| Formula | Space group | Functional | Remark | Result |
|---|---|---|---|---|
| SnSi6C3 | Cm | PBEsol | - | unit cell volume (Z = 2) 273.4 Å³ |
| Sr2CaGa3Ge3H3 | R3 | SevenNet-0+D3(BJ) (machine-learned potential) | - | unit cell volume (hexagonal axes, Z = 3) 650.3 Å³ |
| CrPtPdCu | F222, #22 | r2SCAN | - | cell volume V 222.2 Å³; number of formula units Z 4 |
| Mg2SnPBr3 | P4/mmm, #123 | r2SCAN | - | cell volume V 179.3 Å³; number of formula units Z 1; volume per atom 25.62 Å³ |
| Sn3Si5 | Cm | PET-MAD-S 1.6 (machine-learned potential) | - | cell volume V 403.2 Å³; number of formula units Z 2 |
| 3R-NbSe2 | R3m | PBE+D3(BJ) | - | volume of the conventional unit cell (hexagonal axes) 188.8 Å³; number of formula units Z 3 |
| ZnSiF6 | R-3 | SevenNet-0 (machine-learned potential) | - | unit-cell volume (hexagonal axes, Z = 3) 287.2 Å³ |
| V5IrSi2 | P-4m2, #115 | r2SCAN | - | conventional cell volume 102.2 Å³; number of formula units Z 1; volume per atom 12.77 Å³ |
| Nb2W3Co4 | P-3m1 | r2SCAN | - | cell volume (Z = 1) 129.4 Å³ |
| Y2GaN3 | Immm, #71 | PBEsol | - | cell volume 154.6 Å³; number of atoms in the cell 12 |
| La2YbNi2 | Cmmm | r2SCAN | - | unit cell volume (Z = 2) 254.5 Å³ |
| TaW7 | P-4m2, #115 | SG4 | - | conventional cell volume 129.7 Å³; number of atoms in the cell 8 |
| MgHg2Zn2Se5 | I-4m2 | r2SCAN+rVV10 | - | volume of the unit cell (20 atoms) 512.3 Å³; volume per atom 25.62 Å³ |
| TiNi4Ga3 | P4/mmm | r2SCAN | - | volume of the conventional unit cell 97.68 Å³; number of atoms in the cell 8 |
| double perovskite Ca2MnWO6 | - | r2SCAN+U | - | unit cell volume (Z = 2) 240.8 Å³ |
| Ba2MgBi2 | Cmc2_1, #36 | r2SCAN+rVV10 | - | cell volume 796.0 Å³; number of atoms in the cell 20; volume per atom 39.80 Å³ |
| Fr2CuAgS3O | Cm, #8 | HSE06 | - | unit cell volume 558.3 Å³; number of formula units Z 2 |
| GaAlSb2 | R3m, #160 | PBEsol | - | conventional cell volume (hexagonal axes) 695.0 Å³; number of formula units Z 6 |
| orthorhombic BeSiN2 | - | HSE06 | - | cell volume (16 atoms) 132.5 Å³ |
| Y3ScGe3 | R3c, #161 | r2SCAN | - | volume of the conventional unit cell (hexagonal axes, 42 atoms) 992.0 Å³; volume per atom 23.62 Å³ |
| GaP | R-3m | PBEsol | - | unit cell volume (hexagonal axes, 12 atoms) 247.9 Å³; volume per atom 20.66 Å³ |
| GdAg4In | P6_3mc, #186 | r2SCAN | - | unit cell volume 242.6 Å³; number of formula units Z 2 |
| Tl3Ga3SeS2Te3 | P1 | r2SCAN+D3(BJ) | - | unit cell volume (12 atoms) 354.5 Å³; volume per atom 29.54 Å³ |
| RuCu2Al2 | Cm | r2SCAN | - | conventional cell volume (Z = 2) 129.7 Å³ |
| Sc3GaAl3Ge2 | P-62m | PET-OMAD-S (machine-learned potential) | - | volume of the unit cell 158.0 Å³; number of atoms in the cell 9 |
| HfCl4 | P2/c, #13 | rVV10 | - | unit cell volume (10 atoms) 266.9 Å³ |
| TiPtAl3 | I4/mmm, #139 | r2SCAN | - | unit cell volume 335.2 Å³; number of formula units Z 4 |
| HfV2Mn3 | P4/mmm, #123 | r2SCAN | doubtful | unit-cell volume 89.85 Å³; number of atoms in the cell 6; volume per atom 14.97 Å³ |
| Ba2SrPd6Sn3 | C2/m, #12 | PBEsol | - | conventional cell volume (24 atoms) 588.9 Å³; volume per atom 24.54 Å³ |
| HgZn6Se7 | R3m | PBEsol | - | unit cell volume (hexagonal axes) 974.5 Å³; number of atoms in the cell 42 |
| GeSi5C5Sn | P3m1 | BLYP | - | cell volume 160.2 Å³; number of formula units Z 1; volume per atom 13.35 Å³ |
| PbHg2ZnTe4 | R3m, #160 | LDA | - | unit-cell volume (hexagonal axes, Z = 3) 831.4 Å³; volume per atom 34.64 Å³ |